Calculations on C<sub>11</sub>H<sub>10</sub>N<sub>2</sub>O<sub>5</sub>S in No. 2 with r2SCAN+rVV10 yield a mean Bader basin volume (C) of 9.1 Å³, a mean Bader basin volume (H) of 6.2 Å³, a mean Bader basin volume (O) of 17.0 Å³, a mean Bader basin volume (N) of 14.1 Å³ and a mean Bader basin volume (S) of 4.1 Å³.
Calculations on AgInGeTe<sub>4</sub> in No. 82 with r2SCAN+rVV10 and r2SCAN (remark: signs depend on the cell's orientation) yield a piezoelectric stress coefficient (e14) of 0.09 C/m², a piezoelectric stress coefficient (e15) of 0.13 C/m², a piezoelectric stress coefficient (e31) of 0.09 C/m² and a piezoelectric stress coefficient (e36) of 0.05 C/m².
With TM, we obtain for Mo<sub>3</sub>Ni in No. 223 a volume of 14.3 Å³/atom.
With DFT (LDA), we obtain for GeSn<sub>4</sub>S<sub>7</sub>Se<sub>3</sub> in No. 156 (remark: doubtful: it includes the strain energy of another functional's geometry) a formation energy of -0.41 eV/atom.
Calculations on CaWSbO<sub>6</sub> in No. 15 with r2SCAN+U yield a sizes of spin moments (with spin-orbit coupling, W) of 0.41 μB.
With r2SCAN+rVV10, we obtain for CuInS<sub>2</sub>(110) covered by ZrOS(110) a work of separation of 1.20 J/m², a shortest distance across of 2.29 Å and an interface dipole of 0.0877 eV.
With DFT-r2SCAN, we obtain for CaLa<sub>3</sub>Pt<sub>3</sub> in No. 148 a wavelength (dip in reflectance) of 520 nm and a reflectance (dip in reflectance) of 28 %.
Calculations on beta-MnS in F-43m with DFT-r2SCAN yield a gap slope with pressure of -64.3 meV/GPa, a calculated gap slope with log volume of 3.85 eV, a calculated least direct gap slope with log volume of 3.20 eV, a log moment slope with log volume of 0.26 and a hydrostatic bulk modulus of 59.9 GPa. As measured, MnS (alabandite, Fm-3m) has a bulk modulus of 81 GPa (isothermal, static compression).